According to r2SCAN+rVV10, triclinic C10H12O4N2 in P-1, no. 2 has a hole effective mass m_h* at 5° from [010] of 1.3 m_0, a hole effective mass at 8° from the a axis of 2.1 m_0 and a hole effective mass m_h* at 5° from the (001) normal of 9.8 m_0. At the DFT-r2SCAN level, Ag2PdSnF8 in P-1 shows a hole effective mass along a direction 2° from [1−10] of 1.8 m_0 and a hole eff. mass (4° from c) of 13 m_0. At the r2SCAN+rVV10 level, monoclinic CsRbSnSe3 in C2/m, no. 12 shows a m*_h,b of 0.59 m_0, a hole effective mass m_h* at 2° from the (001) normal of 8.6 m_0 and a hole effective mass at 2° from the a axis of 15 m_0. According to r2SCAN+rVV10, C10H14CoN8O2 in P-1 has a hole effective mass along a direction 18° from [110] of 14 m_0 and a hole effective mass at 16° from the a axis of 42 m_0. At the DFT-r2SCAN level, orthorhombic ErAsTe in Pnma, no. 62 shows a hole effective mass along the a axis of 0.22 m_0, a m*_h,b of 0.37 m_0 and a hole effective mass along c of 0.99 m_0. According to r2SCAN+rVV10, PtSeS in P21/m has a hole effective mass along the a axis of 0.46 m_0, a hole effective mass along c of 1.3 m_0 and a m*_h,b of 1.4 m_0. According to DFT-r2SCAN, triclinic Bi14MoO24 in P1, no. 1 has a hole effective mass m_h* at 4° from [010] of 4.5 m_0, a hole effective mass at 8° from the a axis of 6.6 m_0 and a hole effective mass m_h* at 8° from the (001) normal of 8.2 m_0. At the DFT-r2SCAN level, NaYP2O7 in P21 shows a m*_h,b of 2.2 m_0, a hole effective mass m_h* at 15° from the (100) normal of 24 m_0 and a hole eff. mass (15° from c) of 36 m_0. According to DFT-r2SCAN, Mg3PuZr2N6 in C2/m has a hole effective mass along a direction 21° from [101] of 0.78 m_0, a m*_h,b of 1.4 m_0 and a hole effective mass along a direction 20° from [10−1] of 30 m_0. At the r2SCAN+U level, CoPuF6 in R-3 shows an effective mass of holes in the a–b plane of 18 m_0 and a hole effective mass along c of 10 m_0. According to r2SCAN+U, monoclinic Cs2Rb4ZnFeO5 in Cm, no. 8 has a m*_h (∥ [101]) of 25 m_0. At the r2SCAN+U level, tetragonal LiUF5 in I4_1/a, no. 88 shows an effective mass of holes in the a–b plane of 21 m_0 and a hole effective mass along c of 42 m_0.